Computed values

Q: What does MACE-MPA-0 (machine-learned potential) give for K3Au2Br [#123]?
A: The unit cell volume (Z = 1) is 193.8 Å³.

Task: estimate the SevenNet-l3i5 (machine-learned potential) result for Cu2ZnO4 [#227].
Answer: unit cell volume (Z = 8) 592.5 Å³

Q: What does r²SCAN give for V12Si3As [Pmmm]?
A: The unit cell volume is 205.8 Å³, the number of atoms in the cell is 16 and the volume per atom is 12.86 Å³.

Q: What does r²SCAN give for ordered Mg0.25Zn0.75Se [#8]?
A: The unit cell volume is 378.0 Å³, the number of atoms in the cell is 16 and the volume per atom is 23.63 Å³.

Task: estimate the r²SCAN result for GeIrO4 [#109].
Answer: unit cell volume (24 atoms) 240.7 Å³ and volume per atom 10.03 Å³

Task: estimate the r²SCAN+rVV10 result for Al2SnTe [#122].
Answer: unit cell volume (16 atoms) 480.2 Å³

Q: What does rigid-ion Morse (force field) give for SiO2 [#139]?
A: The unit cell volume is 423.6 Å³ and the number of formula units Z is 8.

Q: What does r²SCAN give for beta-Si3N4?
A: The unit cell volume (Z = 2) is 145.5 Å³.

Q: What does r²SCAN give for Ni9ZnAs2 [#139]?
A: The unit cell volume is 267.6 Å³ and the number of formula units Z is 2.

Task: estimate the r²SCAN+rVV10 result for ordered HgS0.25Se0.75 [#6].
Answer: unit cell volume 227.0 Å³, number of atoms in the cell 8 and volume per atom 28.38 Å³

Q: What does MACE-MPA-0 (machine-learned potential) give for LiCrS2 [#12]?
A: The unit cell volume (8 atoms) is 128.1 Å³ and the volume per atom is 16.01 Å³.

Task: estimate the PBE+U result for Au10NiPb3O12 [#5].
Answer: unit cell volume (Z = 2) 815.9 Å³ and volume per atom 15.69 Å³

Q: What does r²SCAN+rVV10 give for Sm8CrTe13Cl [#36]?
A: The unit cell volume (Z = 4) is 2708 Å³.

Task: estimate the r²SCAN+rVV10 result for 1T-MnTe2.
Answer: unit cell volume 78.98 Å³ and number of atoms in the cell 3

Task: estimate the revTPSS result for Sn2STe [#123].
Answer: unit cell volume 113.1 Å³ and number of formula units Z 1

Q: What does PET-OMat-S (machine-learned potential) give for ScLuZr6 [#187]?
A: The unit cell volume is 191.7 Å³, the number of atoms in the cell is 8 and the volume per atom is 23.96 Å³.

Q: What does SevenNet-0 (machine-learned potential) give for BaAuO2 [#166] (remark: doubtful: it relaxed to a cell whose proportions differ from the given one's by over 8%)?
A: The unit cell volume (hexagonal axes, Z = 3) is 293.7 Å³.

Q: What does r²SCAN give for Ga2BiSb [P-4m2]?
A: The unit cell volume is 121.6 Å³ and the number of atoms in the cell is 4.

Q: What does HSEsol give for rhombohedral Al4C3 [#166]?
A: The unit cell volume (hexagonal axes) is 237.3 Å³ and the number of formula units Z is 3.

Task: estimate the r²SCAN result for Li6Ba8Mg2NF23 [#139].
Answer: unit cell volume 1047 Å³ and number of atoms in the cell 80

Q: What does GGA-PBE give for Ni2Au [#12]?
A: The unit cell volume is 161.3 Å³, the number of atoms in the cell is 12 and the volume per atom is 13.44 Å³.

Task: estimate the r²SCAN result for K2NaAs [#216].
Answer: unit cell volume (Z = 4) 456.5 Å³

Q: What does PET-OMat-S (machine-learned potential) give for NiAuSn8 [#21]?
A: The unit cell volume is 499.5 Å³ and the number of atoms in the cell is 20.

Q: What does GGA-PBEsol give for ordered GeS1.25Se0.75 [#8]?
A: The unit cell volume (24 atoms) is 485.1 Å³.